Simulation summary

Compound & Symmetry & Theory & Result \\
\hline
Rh1 Sr1 Ti1 & P4/nmm & r2SCAN & cell volume V 158.4 Å³; number of formula units Z 2; volume per atom 26.40 Å³ \\
Ag1 Au4 Ca2 In6 Y4 Zn1 & Imm2 & PBEsol & unit-cell volume 799.6 Å³; number of atoms in the cell 36; volume per atom 22.21 Å³ \\
Pd1 Re1 S4 & Imma & PBEsol & volume of the unit cell (Z = 4) 458.9 Å³ \\
B2 Ga4 P1 Sb5 & P3m1 & PBEsol & volume of the conventional unit cell 280.2 Å³; number of atoms in the cell 12; volume per atom 23.35 Å³ \\
Sn3CuAg2 & R-3c & HSE06 & volume of the conventional unit cell (hexagonal axes) 788.9 Å³; number of atoms in the cell 36; volume per atom 21.91 Å³ \\
Ca2Pd2Al4SiGe & Amm2 & r2SCAN & volume of the unit cell (20 atoms) 374.5 Å³ \\
Cu1 In1 S4 Zn2 & P-4m2 & HSE06 & unit cell volume 169.3 Å³; number of atoms in the cell 8 \\
Mg1 Pb3 S4 & P4/mmm & SCAN & conventional cell volume 197.3 Å³; number of atoms in the cell 8; volume per atom 24.66 Å³ \\
Hf5 Sb3 & Pnma & PBEsol & volume of the unit cell 683.5 Å³; number of atoms in the cell 32; volume per atom 21.36 Å³ \\
Ag1 F6 Rb2 Tl1 & Fm-3m & HSE06 & unit cell volume 762.8 Å³; number of atoms in the cell 40 \\
Cs2 N2 S1 & R-3m & LDA & cell volume (hexagonal axes, 15 atoms) 383.9 Å³; volume per atom 25.59 Å³ \\
Al1 Ba2 Ir2 & C2/c & r2SCAN & volume of the conventional unit cell 501.4 Å³; number of atoms in the cell 20 \\